Calculations on Sr2CaZn3Sn4 (P-4m2, No. 115) with r2SCAN yield an electrons per atom (filled shells, Zn 3d) of 10, a band centre from the Fermi level (filled shells, Zn 3d) of -7.69 eV, an electrons per atom (filled shells, Sn 5s) of 1.7, a band centre from the Fermi level (filled shells, Sn 5s) of -7.28 eV, an electrons per atom (filled shells, Sn 5p) of 3.8 and a band centre from the Fermi level (filled shells, Sn 5p) of -2.29 eV. Calculations on PtPdAgZn (Pmmm, No. 47) with PET-OMAD-S (machine-learned potential) yield a volume of 15 Å³/atom. With r2SCAN+rVV10, we obtain for Y2Te2S (Ibam) (at 300 K) a lattice thermal conductivity within one 100 nm grain (a) of 1.3 W/(m K), a lattice thermal conductivity within one 100 nm grain (b) of 1.6 W/(m K) and a lattice thermal conductivity within one 100 nm grain (c) of 1.5 W/(m K). Calculations on KInCl2 (P4/mmm, No. 123) with r2SCAN + spin-orbit coupling yield a r2SCAN gap with the coupling of 1.78 eV. With r2SCAN + spin-orbit coupling, we obtain for hole-type charge carriers in SiTe2 (I-42d, No. 122) (remark: The undoped crystal's own electrons and holes change the coefficient by 10 μV/K or more up to 10¹⁸ per cm³ at 900 K, and the second set's often at heavier doping and lower temperature too. Those values hang on the gap, and on giving electrons and holes the same relaxation time. r2SCAN usually makes a gap too narrow. HSE06 gives these bands a gap of 1.35 eV) a highest power factor over relaxation time (with a coefficient of at least 100 microvolt per K, 300 K) of 3.1 ×10¹⁰ W/(m K² s). With rVV10, we obtain for a 2D sheet of CdBr2 (R-3m, No. 166) (3-layer-thick film) a cleavage energy of 0.3 J/m2. Calculations on Ti4Mn4Al (R-3, No. 148) with r2SCAN yield a density of 5.50 g/cm³, a cohesive energy of 4.10 eV/atom and a states at Fermi level of 0.87 per eV per atom. With r2SCAN, we obtain for LaNi2Ga (Pmma, No. 51) a unscreened plasma energy of free electrons of 3.67 eV, a least unscreened plasma energy over polarisations of 3.29 eV, a lowest plasmon of 12.90 eV, a plasmonic quality −ε1/ε2 at 633 nm of 0.17, a sunlight absorbed by an opaque piece of 38 % and a daylight through a 10 nm film of 27 %. Calculations on the Pb(111)–TiSi-terminated Ti5Si3(10−11) interface with r2SCAN+rVV10 yield a work of separation of 1.69 J/m², a work of adhesion (at most twice the metal's surface energy) of 0.93 J/m², a contact angle of 0 degrees and a spacing of 1.77 Å. Calculations on Sr3PtAl3Sn2 (P-62m, No. 189) with r2SCAN-L yield a volume of 25 Å³/atom. Calculations on Ca(OH)2(0001) on CoSi2(111) with r2SCAN+rVV10 (remark: an idealized interface; this method failed its lab check) yield an inverse interface capacitance with relaxed ions of 2.1 m²/F and an added equivalent oxide thickness with relaxed ions of 0.7 Å. With HSE06+D3(BJ), we obtain for C8H6Cl4 (P-1) (on the lattice of C8H6Br4) a theoretical smallest direct gap of 4.485 eV.